First-principles data

[r2SCAN] TaNb3Ga4 (Cm, monoclinic): volume of the unit cell (16 atoms) = 262.3 Å³
[HSE06] Al2Ga3N3As2 (C2): unit cell volume = 297.2 Å³, number of atoms in the cell = 20
[r2SCAN] Cu2ZnTiS4 (I-4, tetragonal): volume of the unit cell = 301.3 Å³, number of atoms in the cell = 16
[HSE06] Ca6MgCd3In2 (I4mm, tetragonal): cell volume = 699.7 Å³, number of atoms in the cell = 24, volume per atom = 29.15 Å³
[r2SCAN+U] KBaMnFeVO5(PO4) (C2/m): cell volume = 875.4 Å³, number of formula units Z = 4
[HSE06+D3] Mg2CaI6 (C2/m): unit cell volume (Z = 2) = 679.5 Å³
[HSE06+D3] carbon disulfide (CS2) (Cmce, orthorhombic): volume of the conventional unit cell (Z = 4) = 355.1 Å³
[r2SCAN] Mg5ScAl7Si5N18 (P1, triclinic): volume of the unit cell = 385.2 Å³, number of formula units Z = 1
[PET-OMat-S (machine-learned potential)] Li8Te3S (Pm-3m, cubic): cell volume = 251.9 Å³, number of formula units Z = 1
[PBE] Zr2TiSiO8 (I-4m2, tetragonal): conventional cell volume = 285.3 Å³, number of formula units Z = 2
[PBE] RbTiCl3 (P-6m2, hexagonal): unit-cell volume = 269.9 Å³, number of formula units Z = 2
[revTPSS] rhombohedral lanthanum aluminate (R-3c, rhombohedral): unit-cell volume (hexagonal axes) = 327.0 Å³, number of atoms in the cell = 30